DFT results

According to r2SCAN+SOC, a (110)-oriented surface of Ta4Nb4Mo (space group I4/mmm, no. 139) (13.8 Å thick layer) has a density of states within about 0.2 eV of the Fermi level of 1.207 states/eV per atom.
At the r2SCAN meta-GGA level, Y2Cu3Zn2 (space group C2/m, no. 12) shows a states at the Fermi level of 0.74 per eV per atom.
At the r2SCAN+U level, Co3Mn2Cr3O16 (space group Cm, no. 8) shows a mean Bader basin volume (Co) of 6.8 Å³, a mean Bader basin volume (Mn) of 6.8 Å³, a mean Bader basin volume (Cr) of 6.8 Å³ and a mean Bader basin volume (O) of 11.6 Å³.
According to r2SCAN meta-GGA, the point defect Ti(Mo)⁰ (site 2 of 2) in Ti2SiMoC4 (space group P3m1, no. 156) (48-atom cell, μi = μi(pure element)) has a formation energy of -1.58 eV.
According to r2SCAN+rVV10, Ca2YbSbBr3 (space group P4/mmm, no. 123) has an energy above hull of 20 meV/atom, a cohesive energy of 3.89 eV/atom, a density of 4.63 g/cm³ and a formation energy with spin-orbit coupling of -1.881 eV/atom.
According to r2SCAN meta-GGA, Ce2Ni2Zn (space group Immm) has a net magnetic moment of 0.00 μB per atom.
At the r2SCAN meta-GGA level, Sr2CmRuO6 (space group P21/c, no. 14) shows an electrons per atom (filled shells, O 2p) of 5.0 and a band centre from the valence band top (filled shells, O 2p) of -3.02 eV.
According to r2SCAN+U, Zn2CrWO6 (space group P21/c, no. 14) has an electron density of states mass of 0.81 m_e, an effective density of conduction states at 300 K of 1.8e+19 per cm³, a distance to the next conduction band of its spin of 0.49 eV, a distance to the conduction bottom of the other spin of 0.67 eV, a hole mass of 3.0 m_e and a hole density of states mass of 3.4 m_e.
According to r2SCAN meta-GGA, KNpN2 (space group C2/m, no. 12) has a density of 7.21 g/cm³.
At the PBE0 level, the (V(Al)–Hf(Al)) defect complex in rhombohedral perovskite LaAlO3 (remark: a level of Hf_Al–v_Al may be missing) shows a binding energy (positive if they attract) (Hf_Al(+1) + v_Al(-3) → Hf_Al–v_Al(-2)) of 0.16 eV.
According to rVV10, NiO2 (space group P63mc) has a shear modulus (Hill average) of 44.96 GPa, a Young's modulus (Hill average) of 113.7 GPa, an elastic constant C11 of 335.7 GPa, an elastic constant C12 of 87.59 GPa and an elastic constant C13 of 25.71 GPa.
According to r2SCAN with spin–orbit coupling, electrons in Ca4P6N12S (space group I-43m) has a Seebeck coefficient at 300 K (doping 1e+18 per cm³) of -414 μV/K, a Seebeck coefficient at 300 K (doping 1e+19 per cm³) of -222 μV/K, a Seebeck coefficient at 300 K (doping 1e+20 per cm³) of -76 μV/K and a Seebeck coefficient at 300 K (doping 1e+21 per cm³) of -48 μV/K.
According to r2SCAN meta-GGA, ZrNbCSi (space group P-3m1, no. 164) has a density of states within about 0.2 eV of the Fermi level of 0.380 states/eV per atom.
At the r2SCAN+rVV10 level, C13H6O4S5 (space group Cm, no. 8) shows an energy above hull of 331 meV/atom, a cohesive energy of 5.12 eV/atom and a density of 1.77 g/cm³.
According to r2SCAN meta-GGA, Hg3ZnS2Te2 (space group P3m1) (+2.4% biaxial strain in the (0001) plane) has a lattice constant a of 4.439 Å, a lattice constant c of 14.02 Å, a density of 6.848 g/cm³, a mean distance to the nearest neighbour of 2.575 Å, a shortest distance from Te to its first shell of neighbours of 2.697 Å and a longest distance from Te to its first shell of neighbours of 2.829 Å.
At the r2SCAN+rVV10 level, a tetragonal InGaP2 (112) [zincblende (110)]/tetragonal CuInS2 (110) junction, lattice match 2 (remark: not checked against measurements) shows a valence offset (film less substrate) of -0.23 eV and a conduction offset (film less substrate) of 0.80 eV.
According to r2SCAN+U, Ac2ScVO6 (space group P21/c, no. 14) has a mean Bader basin volume (Sc) of 7.9 Å³, a mean Bader basin volume (Ac) of 20.4 Å³, a mean Bader basin volume (V) of 7.7 Å³ and a mean Bader basin volume (O) of 12.7 Å³.
At the r2SCAN+rVV10 level, CsZnBr3 (space group C2/m, no. 12) shows an elastic constant (C44) of 7.5 GPa, an elastic constant (C55) of 7.3 GPa, an elastic constant (C66) of 9.6 GPa, an elastic constant (C15) of 0.8 GPa, an elastic constant (C25) of 0.3 GPa and an elastic constant (C35) of 0.6 GPa.
According to r2SCAN+rVV10, La3YS6 (space group R-3, no. 148) has a vibrational free energy (50 K) of 32 meV/atom, a vibrational free energy (100 K) of 28 meV/atom, a vibrational free energy (200 K) of 9 meV/atom, a vibrational free energy (298 K) of -20 meV/atom, a vibrational free energy (600 K) of -153 meV/atom and a vibrational free energy (1000 K) of -389 meV/atom.
At the r2SCANh level, ordered ZnS0.6Se0.2Te0.2 (space group R3m, no. 160) shows a calculated smallest direct gap of 1.310 eV.
At the r2SCAN meta-GGA level, Ti3MnAl2 (space group Cmmm, no. 65) shows a field gradient Vzz (Mn) of -0.44 ×10²¹ V/m², a field gradient's asymmetry (Mn) of 0.99, a quadrupole coupling size (Mn) of 3.53 MHz and a highest NQR line (Mn) of 0.935 MHz.
At the DFT (PBEsol) level, NbPd6Sn (space group P4/mmm, no. 123) shows an elastic constant C33 of 270.4 GPa, an elastic constant C44 of 85.88 GPa, a Poisson's ratio (Hill average) of 0.323, a longitudinal speed of sound in a polycrystal of 5.128 km/s, a transverse speed of sound in a polycrystal of 2.623 km/s and an elastic Debye temperature of 352.1 K.
At the r2SCAN meta-GGA level, ScGa3O3 (space group C2/m, no. 12) shows a formation energy of -2.09 eV per atom.
At the r2SCAN+rVV10 level, La6As2PSe3 (space group C2/m, no. 12) shows a width of hyperbolic range of 0.00 eV and a mean interband ε2 from 800 to 2500 nm of 1.7.
At the r2SCAN+U level, NiGa2TeO6 (space group C2/c, no. 15) shows a bulk over shear modulus of 2.37, a longitudinal sound speed of 5.56 km/s, a transverse sound speed of 2.89 km/s, a mean sound speed of 3.23 km/s, a Debye temperature of 422 K and a minimum lattice thermal conductivity of 1.2 W/(m K).
At the HSE06 hybrid DFT level, the point defect Ti(Al) in O0.6Al0.4 glass (remark: this method failed its lab check; a learned potential made the glass) shows a standard deviation over sites of the transition level above valence band (+1/0) of 0.35 eV and a standard deviation over sites of the transition level above valence band (0/-1) of 0.29 eV.
At the r2SCAN meta-GGA level, BaSnV2O8 (space group C2/m) shows an energy above hull of 0.0 meV/atom, a cohesive energy of 5.72 eV/atom, a density of 4.24 g/cm³ and a formation energy with spin-orbit coupling of -2.605 eV/atom.
At the r2SCAN meta-GGA level, Nb3Mo4 (space group R-3, no. 148) shows a bulk modulus of 231 GPa.
According to r2SCAN+U, RbTlPuCl6 (space group Cc, no. 9) has a site moments (Pu) of 3.86 μB.
At the r2SCAN+rVV10 level, the cubic CoSi (100)/cubic TiIr3 (100) interface shows a work of separation of 4.58 J/m², a shortest distance across of 2.27 Å and a contact potential of -0.48 eV.
At the HSE06 hybrid DFT level, Y4PtS3 (space group Cmmm) shows a calculated band gap of 0.00 eV.
According to r2SCAN meta-GGA, Cd2ZnSe2Te (space group I-4m2, no. 119) has an elastic constant C33 of 65.85 GPa, an elastic constant C44 of 21.54 GPa, a Poisson's ratio (Hill average) of 0.349, a longitudinal speed of sound in a polycrystal of 3.643 km/s, a transverse speed of sound in a polycrystal of 1.752 km/s and an elastic Debye temperature of 192.1 K.